Simulation summary

Crystal & Symmetry & Functional & Result \\
\hline
BaAg2SiTe2S2 & C2, #5 & HSE06 & calculated direct band gap 1.31 eV; calculated E_g (with SOC) 1.31 eV; calculated E_g^dir (with SOC) 1.31 eV \\
Y4C7 & P21/c, #14 & HSE06 + SOC & Seebeck coefficient α at 300 K without doping -140 μV K⁻¹; Seebeck coefficient α at 600 K without doping -72 μV K⁻¹; Seebeck coefficient α at 900 K without doping -60 μV K⁻¹ \\
Ca15Ge9O32 & P1 & r²SCAN & decomposition energy (negative if stable) 30 meV atom⁻¹ \\
La2LuSe3 & P-3m1 & r²SCAN+rVV10 & reflectivity at 450 nm 20 %; reflectivity at 550 nm 30 %; reflectivity at 633 nm 52 %; reflectivity at 650 nm 56 % \\